Simulation summary

Within r²SCAN+rVV10, α-GaGeTe is found to have an ab-plane hole mass of 0.75 m_0 and a c-axis hole effective mass of 0.094 m_0. Cu2HgSiSe2S2 (C2) was studied in DFT (r2SCAN), where its effective mass of holes at 19° to the ab-plane normal equals 0.41 m_0, its b-axis hole effective mass equals 0.83 m_0 and its hole eff. mass (19° from a) equals 2.7 m_0. Within DFT (r2SCAN), CsKHfO3 (Cmcm) is found to have a c-axis hole effective mass of 0.99 m_0, a m*h,a of 14 m_0 and a b-axis hole effective mass of 39 m_0. Within r²SCAN+U, K2Ni2CoO6 (C2/m) is found to have a hole eff. mass (11° from a) of 1.8 m_0, a b-axis hole effective mass of 2.3 m_0 and an effective mass of holes at 11° to the ab-plane normal of 10 m_0. C10H8N2O2 (C2/c) was studied in r²SCAN+rVV10, where its hole effective mass along [101] equals 3.5 m_0 and its b-axis hole effective mass equals 16 m_0. Ag3PTe4 (Pmn2_1) was studied in r²SCAN+rVV10, where its m*h,a equals 0.13 m_0, its b-axis hole effective mass equals 0.91 m_0 and its c-axis hole effective mass equals 1.3 m_0. C19H14Cl2O3 (P2_1) was studied in r²SCAN+rVV10, where its b-axis hole effective mass equals 22 m_0. Na2PHS4 (Pmn2_1) was studied in r²SCAN+rVV10, where its b-axis hole effective mass equals 0.65 m_0, its m*h,a equals 4.1 m_0 and its c-axis hole effective mass equals 26 m_0. MnO(SO4) (C2/c) was studied in r²SCAN+U, where its c-axis hole effective mass equals 0.72 m_0, its b-axis hole effective mass equals 31 m_0 and its effective hole mass mh along the reciprocal axis a* equals 43 m_0. Within DFT (r2SCAN), Pb2TcF8 (C2/m) is found to have a m*h,a of 21 m_0 and a b-axis hole effective mass of 37 m_0. Ag4HfTe4 (I-42m) was studied in r²SCAN+rVV10, where its ab-plane hole mass equals 0.87 m_0 and its c-axis hole effective mass equals 3.8 m_0. Cs2Hf(BO3)2 (R-3m) was studied in r²SCAN+rVV10, where its ab-plane hole mass equals 1.3 m_0.